At the GGA-PBEsol level, PuTe2 (space group P4/nmm) shows a plasma energy (carriers by spin, majority) of 1.0 eV, a states at Fermi level (carriers by spin, majority) of 3.05 per eV per atom, an electron phonon coupling lambda (carriers by spin, majority) of 0.39, a transport electron phonon coupling (carriers by spin, majority) of 0.39, a plasma energy (carriers by spin, minority) of 3.5 eV and a states at Fermi level (carriers by spin, minority) of 0.074 per eV per atom. According to r²SCAN, NiRh (space group C2) has a states at the Fermi level of 1.04 per eV per atom. According to r²SCAN+rVV10, CsLiTeBr6 (space group P312) has a distance to the next valence band of 0.35 eV. According to r²SCAN+rVV10, CsYBeSe3 (space group Cmcm) has a mean electron mass of 0.60 electron masses. At the PET-OMat-S (machine-learned potential) level, Al2WZn (space group I-4m2) ((001) biaxial strain, ε = -2%) shows a lowest optical phonon at the zone centre (negative if imaginary) of 137.2 cm⁻¹. At the r²SCAN level, the (100) surface of CuF6Zr (space group P-1) (top layer a half layer of Cu, then F, from the bulk band edges) shows a surface ionization energy of 8.03 eV. At the r²SCAN level, SrAgZnGa2 (space group I-4m2) shows a volume of 21.1 Å³ per atom. At the r²SCAN level, Cr5V (space group Cmmm) shows a net moment of 0.07 μB per atom. At the r²SCAN+U level, Cs4NpO5 (space group I4) shows a mean Bader basin volume (Cs) of 34.7 Å³, a mean Bader basin volume (Np) of 16.7 Å³ and a mean Bader basin volume (O) of 17.1 Å³. According to r²SCAN, CoIr (space group Pmmn) has a magnetisation of 1.02 T and a spin polarisation at Fermi level of -24 %. According to SevenNet-0 (machine-learned potential), AlGaO4Zn (space group I-4) has an energy of formation of -2.13 eV per atom. According to r²SCAN with spin–orbit coupling, holes in the valence band of LaO6Y3 (space group Ia-3) has a highest power factor over relaxation time (300 K) of 9.9 ×10¹⁰ W/(m K² s), a highest power factor over relaxation time (600 K) of 14 ×10¹⁰ W/(m K² s) and a highest power factor over relaxation time (900 K) of 16 ×10¹⁰ W/(m K² s).